Simulation summary

Mn4(PO4)3 in Cc by r²SCAN+U → total magnetic moment per atom 0.74 μB per atom
Cu4CdZnSn2S8 in P-42m by HSE06 + spin-orbit coupling → σ/τ at zero doping and T = 600 K 9.5e-05 ×10¹⁸ per Ω m s, σ/τ at zero doping and T = 900 K 0.0068 ×10¹⁸ per Ω m s
La3NiAl3Sn2 in P-62m by r²SCAN → real dielectric function ε1(633 nm) 4.0, ε″(633 nm) 24
film of α-Ti2Se(100) on cubic LiCl(100) by r²SCAN+rVV10 with HSE06 band edges (remark: this method failed a lab check: a barrier's change between two metals on one substrate) → n-type Schottky barrier height 2.98 eV, p-type Schottky barrier height 4.92 eV
Ba2ZrTiO6 in Fm-3m by r²SCAN → temperature coefficient of the conduction band edge at 300 K (fixed lattice) 0.08 meV/K, CBM ZPR (fixed lattice) -147 meV, conduction band edge shift at 300 K (fixed lattice) -123 meV
Sr16LaZr7O32 in P-1 by r²SCAN0 (remark: the magnetic order is undecided) → total magnetic moment per atom 0.02 μB per atom
TaAgAl in Imma by PET-OMat-S (machine-learned potential) → lowest optical phonon frequency at Γ (imaginary shown as negative) 34.95 cm-1
Cs2RbTaPo4 in I-42m by r²SCAN+rVV10 → Ta–Po nearest-neighbor distance 2.71 Å, Rb–Po nearest-neighbor distance 3.62 Å, Cs–Po nearest-neighbor distance 3.77 Å